Simulation summary

compound & space group & method & result \\
\hline
RbMn(PO4)2 & P-1 & r²SCAN+U & hole effective density of states (Nv) at 300 K 2.5e+20 cm^-3; VB1–VB2 splitting in the spin channel of the VBM 0.01 eV; absolute energy difference between the majority- and minority-spin VBMs 0.24 eV \\
Pd4Mg2La3 & No. 12 & r2SCAN & wavelength at the reflectance minimum 410 nm; reflectance at the dip 40 % \\
Zn3Ni12W & No. 123 & PBEsol+DMFT & largest long-lived d-shell local moment in the paramagnetic state 0.240 Bohr magnetons; largest instantaneous d-electron local moment 1.037 Bohr magnetons \\
Ti20Se19 & No. 1 & HSE06 & calculated electronic band gap 0.09 eV \\
Ga2O3(0001) [R-3c] on CdS(0001)A [P63mc] & - & r²SCAN+rVV10 & W_sep 1.33 J m-2; shortest film–substrate distance 2.31 Å; dipole potential step across the interface 0.26 eV \\
Au2Ag2Ca5 & No. 64 & r2SCAN & density of states at the Fermi level 0.52 per eV per atom \\
HfY2Si2 & No. 127 & r2SCAN & Y 4d contribution to N(EF) in states per eV per Y atom 0.75; Hf 5d contribution to N(EF) in states per eV per Hf atom 1.55; Si 3p contribution to N(EF) in states per eV per Si atom 0.22 \\
CoPtNi4 & P2/m & PET-OMat-S (machine-learned potential) & cell volume per atom 11.7 Å^3/atom \\